DFT results

compound & symmetry & functional & result \\
\hline
Mg3Zn3Se4Te2 & P3m1 & PET-OMAD-S (machine-learned potential) & volume of the unit cell 314.7 Å³; number of formula units Z 1 \\
Ni5AlTe2 & I4/mmm & PBEsol & volume of the unit cell (Z = 2) 242.4 Å³ \\